Computed values

- Ba<sub>2</sub>MnSi<sub>2</sub>O<sub>7</sub>Cl [P4bm, no. 100]: r²SCAN+U main component V<sub>zz</sub> of the EFG tensor at Ba -9.28 ×10²¹ V/m², electric field gradient asymmetry η at the barium nucleus 0.57, magnitude of the Ba quadrupole coupling constant 52.9 MHz, highest Ba NQR frequency 27.8 MHz, main component V<sub>zz</sub> of the EFG tensor at Mn 2.86 ×10²¹ V/m², electric field gradient asymmetry η at the manganese nucleus 0.00
- La<sub>2</sub>Pd<sub>3</sub>ZnSb<sub>4</sub> [P-4m2, no. 115]: r2SCAN meta-GGA main component V<sub>zz</sub> of the EFG tensor at La 4.18 ×10²¹ V/m², electric field gradient asymmetry η at the lanthanum nucleus 0.42, magnitude of the La quadrupole coupling constant 20.8 MHz, highest La NQR frequency 4.38 MHz, main component V<sub>zz</sub> of the EFG tensor at Zn -2.25 ×10²¹ V/m², electric field gradient asymmetry η at the zinc nucleus 0.00
- LiHgPaCl6 [P-31c]: r²SCAN+rVV10 main component V<sub>zz</sub> of the EFG tensor at Li -0.007 ×10²¹ V/m², electric field gradient asymmetry η at the lithium nucleus 0.00, magnitude of the Li quadrupole coupling constant 0.0067 MHz, main component V<sub>zz</sub> of the EFG tensor at Pa 4.13 ×10²¹ V/m², electric field gradient asymmetry η at the protactinium nucleus 0.00
- CsSCN [Pnma, no. 62]: r²SCAN+rVV10 main component V<sub>zz</sub> of the EFG tensor at N -4.68 ×10²¹ V/m², electric field gradient asymmetry η at the nitrogen nucleus 0.05, magnitude of the N quadrupole coupling constant 2.31 MHz, highest N NQR frequency 1.76 MHz, main component V<sub>zz</sub> of the EFG tensor at S 21.2 ×10²¹ V/m², electric field gradient asymmetry η at the sulfur nucleus 0.07